Calculated properties

CsZn2Br5 (P21/m) / r²SCAN+rVV10 / electric field gradient V<sub>zz</sub> at Cs 4.34 ×10²¹ V/m² / Cs-site field-gradient asymmetry parameter 0.69 / magnitude of the Cs quadrupole coupling constant 0.360 MHz / highest Cs NQR frequency 0.073 MHz
Ir3 Se4 Te2 (No. 12) / DFT (r2SCAN) / electric field gradient V<sub>zz</sub> at Te 32.4 ×10²¹ V/m² / Te-site field-gradient asymmetry parameter 0.16
Hf6 Nb1 Zn5 (No. 71) / DFT (r2SCAN) / electric field gradient V<sub>zz</sub> at Nb 0.83 ×10²¹ V/m² / Nb-site field-gradient asymmetry parameter 0.38 / magnitude of the Nb quadrupole coupling constant 6.46 MHz / highest Nb NQR frequency 1.06 MHz
Fe6GaGe (P-6m2) / DFT (r2SCAN) / electric field gradient V<sub>zz</sub> at Ga -0.35 ×10²¹ V/m² / Ga-site field-gradient asymmetry parameter 0.00 / magnitude of the Ga quadrupole coupling constant 1.43 MHz / highest Ga NQR frequency 0.713 MHz / electric field gradient V<sub>zz</sub> at Ge -0.46 ×10²¹ V/m² / Ge-site field-gradient asymmetry parameter 0.00
CsTlFeBr4 (P21/m) / r²SCAN+U+rVV10 / electric field gradient V<sub>zz</sub> at Fe 19.6 ×10²¹ V/m² / Fe-site field-gradient asymmetry parameter 0.00
C<sub>12</sub>H<sub>12</sub>CoN<sub>2</sub>O<sub>6</sub>V<sub>2</sub> (No. 2) / r²SCAN+rVV10 / electric field gradient V<sub>zz</sub> at Co -14.8 ×10²¹ V/m² / Co-site field-gradient asymmetry parameter 0.17 / magnitude of the Co quadrupole coupling constant 151 MHz / highest Co NQR frequency 32.2 MHz
Fe2 O9 Rh1 Sr3 (No. 123) / r²SCAN+U / electric field gradient V<sub>zz</sub> at Rh -4.66 ×10²¹ V/m² / Rh-site field-gradient asymmetry parameter 0.00
Na3ScCl6 (P21/c) / DFT (r2SCAN) / electric field gradient V<sub>zz</sub> at Sc -0.54 ×10²¹ V/m² / Sc-site field-gradient asymmetry parameter 0.31 / magnitude of the Sc quadrupole coupling constant 2.86 MHz / highest Sc NQR frequency 0.606 MHz
Si1 Te1 Zr1 (No. 129) / r²SCAN+rVV10 / electric field gradient V<sub>zz</sub> at Zr 2.23 ×10²¹ V/m² / Zr-site field-gradient asymmetry parameter 0.00 / magnitude of the Zr quadrupole coupling constant 9.51 MHz / highest Zr NQR frequency 2.85 MHz / electric field gradient V<sub>zz</sub> at Si -6.08 ×10²¹ V/m² / Si-site field-gradient asymmetry parameter 0.00
C3 Mn2 Zr2 (No. 12) / DFT (r2SCAN) / electric field gradient V<sub>zz</sub> at Zr 8.05 ×10²¹ V/m² / Zr-site field-gradient asymmetry parameter 0.17 / magnitude of the Zr quadrupole coupling constant 34.3 MHz / highest Zr NQR frequency 10.2 MHz / electric field gradient V<sub>zz</sub> at Mn -5.60 ×10²¹ V/m² / Mn-site field-gradient asymmetry parameter 0.25
Bi1 Ge2 Y2 (No. 127) / DFT (r2SCAN) / electric field gradient V<sub>zz</sub> at Y 6.23 ×10²¹ V/m² / Y-site field-gradient asymmetry parameter 0.21 / electric field gradient V<sub>zz</sub> at Ge -11.1 ×10²¹ V/m² / Ge-site field-gradient asymmetry parameter 0.17 / magnitude of the Ge quadrupole coupling constant 52.6 MHz / highest Ge NQR frequency 8.75 MHz
Ni3 Rh3 Se8 (No. 166) / DFT (r2SCAN) / electric field gradient V<sub>zz</sub> at Rh -4.19 ×10²¹ V/m² / Rh-site field-gradient asymmetry parameter 0.12
Mg2Ni3Zn (P63/mmc) / DFT (r2SCAN) / electric field gradient V<sub>zz</sub> at Mg -0.56 ×10²¹ V/m² / Mg-site field-gradient asymmetry parameter 0.00 / magnitude of the Mg quadrupole coupling constant 2.71 MHz / highest Mg NQR frequency 0.814 MHz / electric field gradient V<sub>zz</sub> at Ni -4.67 ×10²¹ V/m² / Ni-site field-gradient asymmetry parameter 0.19